r²SCAN+U gives AuIn2PuO8 in C2/m a net moment of 0.00 μB/formula unit.
r2SCAN gives U5C3S2 in No. 166 (remark: the magnetic order is undecided) a magnetic moment per formula unit of 0.00 μB.
PBE predicts that CoAg3Cu2 in No. 99 (remark: another spin order may be lower) has a net moment per formula unit of 1.55 μB.
r²SCAN+rVV10 predicts that Nb2Se3 in No. 190 has a net moment m per formula unit of 0.00 μ_B.
r2SCAN predicts that Bi2IrO5 in C2/c has a total spin moment of 0.00 μB/formula unit.
PBE gives Ni2ZrSb in No. 194 a net moment per formula unit of 0.00 μB.
r²SCAN+rVV10 predicts that Au(SO3)Br in No. 2 has a magnetic moment of 0.00 μB per formula unit.
HSEsol predicts that BaSnS3 in Pnma has a net moment per formula unit of 0.00 μB.
rev-vdW-DF2 gives silver selenite in No. 143 a net moment m per formula unit of 0.00 μ_B.
PBEsol gives Zn4B6O13 in No. 217 a total magnetic moment of 0.00 μB per formula unit.
r²SCAN+U gives FeGa3O6 in No. 11 a net moment per formula unit of 0.00 μB.
r2SCAN gives Na3Cr3TiSe8 in No. 166 a total spin moment of 9.0 μB per formula unit.
HSE06 gives Cu2ZnIn2S5 in No. 8 a total magnetic moment of 0.00 μB per formula unit.
PBEsol predicts that chromium monosilicide in No. 198 has a net moment m per formula unit of 0.00 μ_B.
r2SCAN gives Be2AsP3 in No. 44 a net magnetic moment of 0.00 μB/formula unit.
r²SCAN+rVV10 gives ThIrSn3 in No. 107 a magnetic moment of 0.00 μB per formula unit.